Computed values

crystal & symmetry & method & remark & result \\
\hline
KCdBiBr6 & P312, no. 149 & HSE06 & - & volume of the unit cell 338.2 Å³; number of formula units Z 1 \\
HfPdSi & Pnma, no. 62 & r2SCAN & - & volume of the unit cell (Z = 4) 192.2 Å³ \\
BaMnCoAs2 & I-4m2, no. 119 & PBE & doubtful & volume of the unit cell 208.4 Å³; number of atoms in the cell 10 \\
PbCaZrTiO6 & F-43m, no. 216 & PBE & - & volume of the unit cell 526.8 Å³; number of formula units Z 4 \\
Rb2CrF6 & Fm-3m & r²SCAN+U & - & volume of the unit cell (Z = 4) 612.0 Å³ \\
SiTiN2 & P4/nmm & PBEsol & - & volume of the unit cell 70.08 Å³; number of atoms in the cell 8; volume per atom 8.761 Å³ \\
marcasite-type FeSe2 & - & PET-OMat-S (machine-learned potential) & - & volume of the unit cell (Z = 2) 99.55 Å³ \\
KMg2Cd2Bi3 & R-3m & PET-OMat-S (machine-learned potential) & - & volume of the unit cell (hexagonal axes, 24 atoms) 806.3 Å³; volume per atom 33.60 Å³ \\
Ba2ZrPbO6 & P4/mmm & SevenNet-l3i5 (machine-learned potential) & - & volume of the unit cell 159.1 Å³; number of formula units Z 1; volume per atom 15.91 Å³ \\
KTlGeCl5Br & Imm2, no. 44 & r2SCAN & - & volume of the unit cell (18 atoms) 487.7 Å³; volume per atom 27.10 Å³ \\
B33 ZrNi & Cmcm, no. 63 & PW91 & - & volume of the unit cell 134.2 Å³; number of atoms in the cell 8 \\
Li2IrGa & F-43m, no. 216 & PBEsol & - & volume of the unit cell (Z = 4) 207.6 Å³; volume per atom 12.98 Å³ \\
CoAl7 & P2/m & SG4 & - & volume of the unit cell 118.5 Å³; number of atoms in the cell 8 \\
MgFe6Ge6 & P6/mmm & CHGNet 0.3.0 (machine-learned potential) & - & volume of the unit cell (Z = 1) 178.4 Å³ \\
Cs3Ni2F7 & I4/mmm & PBE+U & - & volume of the unit cell (Z = 2) 421.7 Å³ \\
MnFePtNi & Imm2, no. 44 & r2SCAN & doubtful: it relaxed to a cell whose proportions differ from the given one's by over 8% & volume of the unit cell (Z = 2) 105.0 Å³; volume per atom 13.12 Å³ \\